Crystal, Symmetry, Theory, Result
VSiC2, Pmn21, MACE-MPA-0 (machine-learned potential), cell volume V 87.98 Å³; number of atoms in the cell 8
Mn5Fe3, R32, SevenNet-l3i5 (machine-learned potential), "cell volume V (hexagonal axes, Z = 3) 263.6 Å³"